Calculated properties

## tetragonal NaBH4 (#137), strontium replacing sodium
DFT-HSE06 results
transition level ε(1+/0) measured from the VBM: 6.56 eV
transition level ε(1+/0) measured down from the CBM: 1.06 eV
transition level ε(0/1-) measured from the VBM: 7.22 eV
transition level ε(0/1-) measured down from the CBM: 0.39 eV

## monoclinic Al7InN8 (#8), nitrogen antisite on the indium site
DD-RSH-CAM results
transition level ε(2+/1+) measured from the VBM: 1.66 eV
transition level ε(2+/1+) measured down from the CBM: 3.62 eV
transition level ε(1+/0) measured from the VBM: 2.98 eV
transition level ε(1+/0) measured down from the CBM: 2.30 eV

## AgCuAl2S4 (I-42m), S vacancy
DD-RSH-CAM results
transition level ε(2+/0) measured from the VBM: 0.83 eV
transition level ε(2+/0) measured down from the CBM: 2.46 eV
transition level ε(0/1-) measured from the VBM: 2.35 eV
transition level ε(0/1-) measured down from the CBM: 0.94 eV
transition level ε(1-/2-) measured from the VBM: 2.97 eV
transition level ε(1-/2-) measured down from the CBM: 0.32 eV

## tetragonal Ga2SiSe (#122), fluorine replacing selenium
DFT-HSE06 results
transition level ε(1+/1-) measured from the VBM: 1.08 eV
transition level ε(1+/1-) measured down from the CBM: 0.67 eV

## Ta3N5 (Cmcm), interstitial N
DFT-HSE06 results
transition level ε(1+/0) measured from the VBM: 1.15 eV
transition level ε(1+/0) measured down from the CBM: 1.09 eV
transition level ε(0/1-) measured from the VBM: 2.11 eV
transition level ε(0/1-) measured down from the CBM: 0.12 eV

## brannerite-type V2MgO6, molybdenum replacing vanadium
r²SCAN with HSE06 band edges results
transition level ε(1+/0) measured from the VBM: 3.28 eV
transition level ε(1+/0) measured down from the CBM: 0.88 eV

## monoclinic Be2MgTe3 (#9), native beryllium interstitial
DFT-HSE06 results
remark: further charges may be stable
transition level ε(2+/0) measured from the VBM: 1.74 eV
transition level ε(2+/0) measured down from the CBM: 1.02 eV
transition level ε(0/2-) measured from the VBM: 2.15 eV
transition level ε(0/2-) measured down from the CBM: 0.61 eV

## olivine-type Mg2SiSe4, silicon antisite on the selenium site, crystallographic site 8d, x/a = 0.17, y/b = 0.52, z/c = 0.25
DFT-HSE06 results
remark: further charges may be stable
transition level ε(0/1-) measured from the VBM: 2.01 eV
transition level ε(0/1-) measured down from the CBM: 1.06 eV
transition level ε(1-/2-) measured from the VBM: 2.55 eV
transition level ε(1-/2-) measured down from the CBM: 0.52 eV

## tetragonal ThNBr (#129), bromine-site vacancy
r²SCAN+rVV10 with HSE06 band edges results
remark: further charges may be stable
transition level ε(1+/0) measured from the VBM: 2.76 eV
transition level ε(1+/0) measured down from the CBM: 0.87 eV
transition level ε(0/1-) measured from the VBM: 3.48 eV
transition level ε(0/1-) measured down from the CBM: 0.14 eV

## orthorhombic Pd3Nb2Se8 (#55), nitrogen replacing selenium, 4g (0.03, 0.84, 0)
r²SCAN with HSE06 band edges results
transition level ε(1+/1-) measured from the VBM: 0.36 eV
transition level ε(1+/1-) measured down from the CBM: 0.65 eV

## monoclinic YLiKF5 (#14), barium replacing potassium
DFT-HSE06 results
transition level ε(1+/0) measured from the VBM: 8.83 eV
transition level ε(1+/0) measured down from the CBM: 0.74 eV
transition level ε(0/1-) measured from the VBM: 9.26 eV
transition level ε(0/1-) measured down from the CBM: 0.30 eV

## hexagonal ZnTe (#186), native tellurium interstitial
r²SCAN+rVV10 with HSE06 band edges results
transition level ε(1+/0) measured from the VBM: 0.35 eV
transition level ε(1+/0) measured down from the CBM: 1.99 eV
transition level ε(0/2-) measured from the VBM: 2.12 eV
transition level ε(0/2-) measured down from the CBM: 0.22 eV

## HfZrO4 (Pc), Y on Hf's site next to Y on Hf's site, an ordered alloy
DFT-HSE06 results
remark: the host may rearrange around Y_Hf–Y_Hf(+1)
transition level ε(1+/0) measured from the VBM: 0.50 eV
transition level ε(1+/0) measured down from the CBM: 5.08 eV

## C-type Sc2O3, oxygen-site vacancy
PBE0 results
transition level ε(2+/1+) measured from the VBM: 3.81 eV
transition level ε(1+/0) measured from the VBM: 4.60 eV
transition level ε(0/1-) measured from the VBM: 5.85 eV

## rhombohedral CaSiB2O6 (#148), native oxygen interstitial
r²SCAN with HSE06 band edges results
transition level ε(2+/1+) measured from the VBM: 0.60 eV
transition level ε(2+/1+) measured down from the CBM: 7.25 eV
transition level ε(1+/0) measured from the VBM: 0.83 eV
transition level ε(1+/0) measured down from the CBM: 7.03 eV
transition level ε(0/1-) measured from the VBM: 3.45 eV
transition level ε(0/1-) measured down from the CBM: 4.40 eV

## orthorhombic ZnRb2H4 (#62), strontium replacing rubidium, Wyckoff site 4c, atomic coordinates 0.02, 0.25, 0.18
DFT-HSE06 results
transition level ε(1+/1-) measured from the VBM: 4.78 eV
transition level ε(1+/1-) measured down from the CBM: 0.41 eV

## Cu2MgSiTeSe3 (Cm), Al on Si's site
r²SCAN with HSE06 band edges results
transition level ε(0/1-) measured from the VBM: 0.08 eV
transition level ε(0/1-) measured down from the CBM: 1.70 eV

## trigonal Mg3Sb2 (#164), copper replacing magnesium, Wyckoff position 2d (1/3, 2/3, 0.37)
DFT-HSE06 results
transition level ε(0/1-) measured from the VBM: 0.00 eV
transition level ε(0/1-) measured down from the CBM: 0.62 eV

## trigonal Li2PtI6O18 (#143), zinc replacing lithium, Wyckoff position 1a (0, 0, 0)
DFT-HSE06 results
transition level ε(1+/0) measured from the VBM: 2.44 eV
transition level ε(1+/0) measured down from the CBM: 1.10 eV
transition level ε(0/1-) measured from the VBM: 2.60 eV
transition level ε(0/1-) measured down from the CBM: 0.94 eV

## monoclinic Hg2MgTe3 (#9), mercury-site vacancy, Wyckoff position 4a (0.0, 0.42, 1.0)
DFT-HSE06 results
remark: further charges may be stable
transition level ε(2+/0) measured from the VBM: 0.19 eV
transition level ε(2+/0) measured down from the CBM: 0.87 eV
transition level ε(0/2-) measured from the VBM: 0.47 eV
transition level ε(0/2-) measured down from the CBM: 0.58 eV

## SiN2 (Pa-3), S on N's site
DFT-HSE06 results
remark: further charges may be stable
transition level ε(1+/1-) measured from the VBM: 4.33 eV
transition level ε(1+/1-) measured down from the CBM: 2.40 eV

## bixbyite In2O3, arsenic in an interstitial position
DFT-HSE06 results
transition level ε(1+/0) measured from the VBM: 2.57 eV
transition level ε(1+/0) measured down from the CBM: 0.03 eV

## tetragonal SnAlCuSe4 (#82), magnesium replacing aluminum
r²SCAN+rVV10 with HSE06 band edges results
transition level ε(0/1-) measured from the VBM: 0.07 eV
transition level ε(0/1-) measured down from the CBM: 1.52 eV

## orthorhombic Sc2S3 (#70), chlorine replacing sulfur, crystallographic site 16e, x/a = 0.37, y/b = 0.12, z/c = 0.12
DFT-HSE06 results
remark: further charges may be stable
transition level ε(1+/0) measured from the VBM: 1.97 eV
transition level ε(1+/0) measured down from the CBM: 0.02 eV

## rhombohedral BiSiTe3 (#148), nitrogen replacing tellurium
DFT-HSE06 results
transition level ε(0/1-) measured from the VBM: 0.02 eV
transition level ε(0/1-) measured down from the CBM: 1.22 eV

## tetragonal AlInMgTe4 (#82), fluorine replacing tellurium
DFT-HSE06 results
remark: further charges may be stable
transition level ε(1+/1-) measured from the VBM: 1.15 eV
transition level ε(1+/1-) measured down from the CBM: 1.03 eV

## orthorhombic HfCaS3 (#62), sulfur-site vacancy, Wyckoff site 4c, atomic coordinates 0.47, 0.25, 0.62
r²SCAN with HSE06 band edges results
remark: further charges may be stable
transition level ε(2+/1+) measured from the VBM: 2.12 eV
transition level ε(2+/1+) measured down from the CBM: 0.22 eV

## monoclinic RhZnF5 (#15), sulfur replacing fluorine, crystallographic site 4e, x/a = 0, y/b = 0.12, z/c = 0.25
DFT-HSE06 results
transition level ε(1+/0) measured from the VBM: 0.52 eV
transition level ε(1+/0) measured down from the CBM: 2.71 eV
transition level ε(0/1-) measured from the VBM: 2.01 eV
transition level ε(0/1-) measured down from the CBM: 1.22 eV

## Ba2GeAs2 (P21/c), interstitial H
DFT-HSE06 results
transition level ε(1+/0) measured from the VBM: 0.46 eV
transition level ε(1+/0) measured down from the CBM: 0.45 eV
transition level ε(0/1-) measured from the VBM: 0.58 eV
transition level ε(0/1-) measured down from the CBM: 0.33 eV

## TiSnO4 (Cm), Sb on Sn's site, site 2a at 0.68 0 0.65
r²SCAN with HSE06 band edges results
transition level ε(1+/0) measured from the VBM: 3.17 eV
transition level ε(1+/0) measured down from the CBM: 0.50 eV

## orthorhombic Cd3SeS2 (#43), sulfur-site vacancy, Wyckoff position 8a (0, 0, 0.13)
r²SCAN+rVV10 with HSE06 band edges results
remark: further charges may be stable
transition level ε(2+/0) measured from the VBM: 0.98 eV
transition level ε(2+/0) measured down from the CBM: 0.91 eV

## monoclinic Al3GaN4 (#6), nitrogen-site vacancy, Wyckoff position 1a (0.88, 0, 0.34)
DFT-HSE06 results
remark: further charges may be stable
transition level ε(0/1-) measured from the VBM: 4.37 eV
transition level ε(0/1-) measured down from the CBM: 0.56 eV